{"compound": "FeB-type HfSi", "method": "GGA-PBEsol", "conventional cell volume [Å³]": 133.4, "number of atoms in the cell": 8}
{"compound": "HfSnTe4", "space_group": "C2/m", "method": "rev-vdW-DF2", "cell volume [Å³]": 385.8, "number of atoms in the cell": 12}
{"compound": "Si2HfCN2", "space_group": "P3m1, no. 156", "method": "SevenNet-l3i5 (machine-learned potential)", "cell volume [Å³]": 131.8, "number of atoms in the cell": 12}
{"compound": "RuIr5", "space_group": "Cmmm", "method": "HSE", "unit-cell volume [Å³]": 166.1, "number of atoms in the cell": 12}
{"compound": "HfZr2PtSe8", "space_group": "P2/m", "method": "r2SCAN+D3(BJ)", "unit cell volume [Å³]": 289.8, "number of formula units Z": 1}
{"compound": "cubic Ag2O", "space_group": "Pn-3m, no. 224", "method": "GGA-PBE", "volume of the conventional unit cell [Å³]": 111.3, "number of formula units Z": 2, "volume per atom [Å³]": 18.56}
{"compound": "AgAl3As2Se2", "space_group": "P-4m2, no. 115", "method": "r2SCAN+D4", "unit-cell volume (Z = 1) [Å³]": 188.0}
{"compound": "Ag2HgSiSTe3", "space_group": "Cm, no. 8", "method": "GGA-PBEsol", "volume of the conventional unit cell (Z = 2) [Å³]": 450.2, "volume per atom [Å³]": 28.14}